Calculated properties

3R-molybdenum disulphide by PBE+D3(BJ) => unit-cell volume (hexagonal axes, 9 atoms) 154.4 Å³
Zr2PtNiSi4 (space group Pm) by PBE => unit-cell volume 131.0 Å³, number of atoms in the cell 8
ordered TiSe0.5Te1.5 (space group P3m1) by rev-vdW-DF2 => unit-cell volume (6 atoms) 156.2 Å³
CdAg2GeSe2Te2 (space group Fmm2) by MACE-MPA-0+D3(BJ) (machine-learned potential) => unit-cell volume 922.2 Å³, number of atoms in the cell 32
Ba-La-Pd-Pt compound BaLaPdPt (space group Pmmn) by r2SCAN+rVV10 => unit-cell volume 216.8 Å³, number of formula units Z 2, volume per atom 27.10 Å³
SnZn2BeP2Te2 (space group P-4m2) by r2SCAN+rVV10 => unit-cell volume 189.3 Å³, number of formula units Z 1, volume per atom 23.66 Å³
NbMoS4 (space group Pm) by PBE+D3(BJ) => unit-cell volume (6 atoms) 105.6 Å³
CmPN2 (space group C2/c) by r2SCAN => unit-cell volume (16 atoms) 254.6 Å³, volume per atom 15.91 Å³
Hf-Pt-Ag-Cu compound HfPtAgCu (space group I-4m2) by PET-MAD-S 1.6 (machine-learned potential) => unit-cell volume (Z = 2) 126.9 Å³
Pt-Cu-Zn compound Pt2CuZn (space group I4/mmm) by r2SCAN => unit-cell volume 110.3 Å³, number of formula units Z 2, volume per atom 13.79 Å³
yttrium indium oxide (YIn3O6) (space group R3) by PBEsol => unit-cell volume (hexagonal axes, Z = 3) 394.5 Å³, volume per atom 13.15 Å³
Ta5Ru (space group C2/m) by r2SCAN => unit-cell volume 205.6 Å³, number of formula units Z 2
As3PS6 (space group Pm) by HSE06+D3(BJ) => unit-cell volume 208.2 Å³, number of formula units Z 1, volume per atom 20.82 Å³
ordered Cd0.8Hg0.2Te0.3S0.1Se0.6 (space group Pm) by PBEsol => unit-cell volume 594.9 Å³, number of atoms in the cell 20
covellite copper monosulfide (space group P63/mmc) by r2SCAN => unit-cell volume 201.2 Å³, number of atoms in the cell 12
K2Sn3Te5 (space group C2/m) by HSE06 => unit-cell volume (Z = 2) 760.0 Å³
Li-Pt-Be compound LiPtBe4 (space group F-43m) by r2SCAN => unit-cell volume 226.1 Å³, number of formula units Z 4
platinum palladium nickel silicide (PtPdNiSi6) (space group Imm2) by optB88-vdW => unit-cell volume 286.0 Å³, number of atoms in the cell 18, volume per atom 15.89 Å³
hexagonal lanthanum oxysulfide (space group P-3m1) by PET-OMat-S (machine-learned potential) => unit-cell volume 99.47 Å³, number of atoms in the cell 5, volume per atom 19.89 Å³
Pt2NI (space group P-4m2) by PBEsol => unit-cell volume (4 atoms) 73.23 Å³
In4SnSb (space group P4mm) by OFR2 => unit-cell volume 162.3 Å³, number of formula units Z 1
MoSSe (space group Cm) by PBE+D3(BJ) => unit-cell volume (12 atoms) 222.4 Å³
Fe2VSe4 (space group C2/m) by rev-vdW-DF2 => unit-cell volume 259.8 Å³, number of atoms in the cell 14, volume per atom 18.56 Å³
strontium ruthenium tin oxide (Sr2RuSnO6) (space group P4/mmm) by PET-OMat-S (machine-learned potential) (remark: not the ground state) => unit-cell volume 132.4 Å³, number of formula units Z 1